{"formula": "In2AsSe", "sg": "R-3m", "xc": "r2SCAN", "distance to the convex hull [meV/atom]": 117, "atomisation energy per atom [eV/atom]": 2.97, "Fermi-level density of states [per eV per atom]": 0.19, "γ_bare [mJ/(mol K²)]": 1.80, "calculated density [g/cm3]": 6.70}
{"formula": "Pt5Sr2Ge4", "sg": "Fmmm, no. 69", "xc": "r2SCAN", "distance to the convex hull [meV/atom]": 81, "atomisation energy per atom [eV/atom]": 5.05, "Fermi-level density of states [per eV per atom]": 0.46, "γ_bare [mJ/(mol K²)]": 11.9, "calculated density [g/cm3]": 10.83, "formation enthalpy with spin-orbit coupling [eV/atom]": -0.709}
{"formula": "Al3ZnTi4", "sg": "P4/mmm, no. 123", "xc": "r2SCAN", "distance to the convex hull [meV/atom]": 0.0, "atomisation energy per atom [eV/atom]": 4.27, "Fermi-level density of states [per eV per atom]": 0.58, "γ_bare [mJ/(mol K²)]": 10.96, "calculated density [g/cm3]": 4.40}
{"formula": "PtHgAsO6", "sg": "P-31c, no. 163", "xc": "r2SCAN", "distance to the convex hull [meV/atom]": 58, "atomisation energy per atom [eV/atom]": 3.67, "Fermi-level density of states [per eV per atom]": 0.20, "γ_bare [mJ/(mol K²)]": 4.32, "calculated density [g/cm3]": 8.67, "formation enthalpy with spin-orbit coupling [eV/atom]": -0.785}
{"formula": "FePd2", "sg": "I4/mmm", "xc": "r2SCAN", "distance to the convex hull [meV/atom]": 5, "atomisation energy per atom [eV/atom]": 4.44, "Fermi-level density of states [per eV per atom]": 0.49, "γ_bare [mJ/(mol K²)]": 3.48, "calculated density [g/cm3]": 10.36}
{"formula": "PtRhCa", "sg": "Imma, no. 74", "xc": "r2SCAN", "distance to the convex hull [meV/atom]": 0.0, "atomisation energy per atom [eV/atom]": 5.19, "Fermi-level density of states [per eV per atom]": 0.48, "γ_bare [mJ/(mol K²)]": 3.42, "calculated density [g/cm3]": 10.37, "formation enthalpy with spin-orbit coupling [eV/atom]": -0.773}
{"formula": "Al2IrHf", "sg": "Cmcm, no. 63", "xc": "r2SCAN", "distance to the convex hull [meV/atom]": 73, "atomisation energy per atom [eV/atom]": 6.01, "Fermi-level density of states [per eV per atom]": 0.40, "γ_bare [mJ/(mol K²)]": 3.72, "calculated density [g/cm3]": 10.52, "formation enthalpy with spin-orbit coupling [eV/atom]": -0.838}
{"formula": "Rh2Ca3P2", "sg": "Pbcm, no. 57", "xc": "r2SCAN", "distance to the convex hull [meV/atom]": 0.0, "atomisation energy per atom [eV/atom]": 4.51, "Fermi-level density of states [per eV per atom]": 0.22, "γ_bare [mJ/(mol K²)]": 3.57, "calculated density [g/cm3]": 4.65}
{"formula": "CoCrSi2", "sg": "P2_1, no. 4", "xc": "r2SCAN", "distance to the convex hull [meV/atom]": 91, "atomisation energy per atom [eV/atom]": 4.66, "Fermi-level density of states [per eV per atom]": 0.42, "γ_bare [mJ/(mol K²)]": 3.92, "calculated density [g/cm3]": 6.14}
{"formula": "Co9ThSi2", "sg": "I4_1/amd, no. 141", "xc": "r2SCAN", "distance to the convex hull [meV/atom]": 82, "atomisation energy per atom [eV/atom]": 5.04, "Fermi-level density of states [per eV per atom]": 0.68, "γ_bare [mJ/(mol K²)]": 19.3, "calculated density [g/cm3]": 9.03, "formation enthalpy with spin-orbit coupling [eV/atom]": -0.232}
{"formula": "Ru5TaTi6", "sg": "Immm, no. 71", "xc": "r2SCAN", "distance to the convex hull [meV/atom]": 73, "atomisation energy per atom [eV/atom]": 6.26, "Fermi-level density of states [per eV per atom]": 0.67, "γ_bare [mJ/(mol K²)]": 18.8, "calculated density [g/cm3]": 9.08, "formation enthalpy with spin-orbit coupling [eV/atom]": -0.635}
{"formula": "GaPt6Ba2As", "sg": "R-3m, no. 166", "xc": "r2SCAN", "distance to the convex hull [meV/atom]": 53, "atomisation energy per atom [eV/atom]": 5.16, "Fermi-level density of states [per eV per atom]": 0.42, "γ_bare [mJ/(mol K²)]": 9.9, "calculated density [g/cm3]": 12.06, "formation enthalpy with spin-orbit coupling [eV/atom]": -0.727}